Simulation summary

crystal; space group; method; largest clamped Pockels coefficient r [pm/V]; largest clamped n³r over the permittivity along the field [pm/V]; clamped n³r in the best direction [pm/V]
LiCdPO4; Pna21; at 0 K, r²SCAN; 1.31; 0.55; 6.2